Computed values

DFT (r2SCAN) predicts that Fe2Ni6Ge (C2/m) has a resistivity–mean free path product along the worst axis of 16.4 ×10⁻¹⁶ Ω m² and a charge-current spin polarization Pj of 85 %. DFT (r2SCAN) gives Zr4CuSi4 (C2/m) a Drude plasma energy ħΩ_p of 3.15 eV, a root-mean-square Fermi velocity of 4.28 ×10⁵ m/s, a ρ0 × λ of 22.2 ×10⁻¹⁶ Ω m², an ωp,min of 3.05 eV, a Drude plasma energy (maximum over directions) of 3.34 eV and a ρ0λ along the best axis of 19.6 ×10⁻¹⁶ Ω m². r2SCAN+rVV10 predicts that NaAlGe2Se2 (R3m) has a magnetization M of 0.00 μB per atom. DFT (r2SCAN) predicts that W3Mn2C (P4132) has a ΔEf of 0.02 eV atom⁻¹.